Simulation summary

* CaGaB₃O₇ in Cmme, no. 67: DFT (r2SCAN) unit cell volume (Z = 4) 420.0 Å³
* In₃BNSb₃ in R3m, no. 160: DFT (r2SCAN) unit cell volume (hexagonal axes) 605.2 Å³, number of atoms in the cell 24